A15 Mo₃Si [Pm3̄n, No. 223] / PBEsol / unit cell volume (Z = 2) 115.1 Å³
MgPt₄Au [Cmmm, No. 65] / r2SCAN / cell volume 187.3 Å³ / number of atoms in the cell 12
LiAgNb2O6 [R3] / MACE-MPA-0+D3(BJ) (machine-learned potential) / cell volume (hexagonal axes) 353.5 Å³ / number of formula units Z 3
Fe₂CoRh [Fm3̄m, No. 225] / PBE / cell volume V 202.2 Å³ / number of atoms in the cell 16
As₂Se₃ [Ia3̄, No. 206] / r2SCAN+rVV10 / unit cell volume 1088 Å³ / number of formula units Z 8
Ni₂Se₃ [Pmmn, No. 59] / r2SCAN+rVV10 / volume of the conventional unit cell (Z = 2) 207.0 Å³
Co₃Cu [Pmmn, No. 59] / MACE-MPA-0 (machine-learned potential) / unit-cell volume 89.53 Å³ / number of atoms in the cell 8
B₃N₂P [I4̄m2, No. 119] / PBEsol / cell volume V (Z = 2) 91.19 Å³